DFT results

* Be3ZnPo4 in P3m1, trigonal: r2SCAN+rVV10 total magnetic moment per atom 0.00 μ_B/atom
* CoCu6 in R-3, rhombohedral: PET-OMat-S (machine-learned potential) single-crystal elastic constant C44 48.75 GPa, Poisson's ratio (Hill) 0.332, polycrystalline longitudinal sound velocity 5.014 km s⁻¹, S-wave velocity of the polycrystalline material 2.515 km s⁻¹, elastic Debye temperature θD 370.6 K
* Cu3HfTa3O12 in P2/c, monoclinic: r2SCAN bulk modulus B 226 GPa
* Mo2C (101) (Pbcn)/NaYS2 (0001) (R-3m): r2SCAN+rVV10 shortest interatomic distance across the interface 2.31 angstrom, interface dipole (ID) 3.11 eV